With r2SCAN+rVV10, we obtain for Na2SrO2 (sodium strontium oxide) (space group P-3m1) a ΔEf of -2.03 eV atom⁻¹. With r²SCAN, we obtain for NaBaIrH6 (sodium barium iridium hydride) (space group F-43m) a ΔEf of -0.62 eV atom⁻¹.